crystal & symmetry & theory & unit cell volume (8 atoms) [Å³] & volume per atom [Å³] \\
\hline
BaSr₂CaSe₄ & P2/m, monoclinic & DFT (PBEsol) & 240.5 & 30.07 \\